First-principles data

| Formula | Symmetry | Method | Frequency of the lowest Γ-point optical mode (negative values denote imaginary frequencies) [cm-1] | Orientation-averaged linear thermal expansion coefficient αL(300 K) [×10⁻⁶ K⁻¹] | Thermodynamic Grüneisen parameter γth at 300 K | Molar heat capacity at constant pressure and 300 K [J/(mol K)] | S(298.15 K) [J/(mol K)] | measured |
|---|---|---|---|---|---|---|---|---|
| cadmium tin diarsenide (CdSnAs2) | P-4m2 | GGA-PBEsol | 42.86 | 4.876 | 0.567 | 95.60 | 161.00 | CdSnAs2 (I-42d): linear thermal expansion coefficient = 4.7 10⁻⁶/K (300 K), heat capacity = 97.6 J/(mol K), standard entropy = 173.3 J/(mol K) |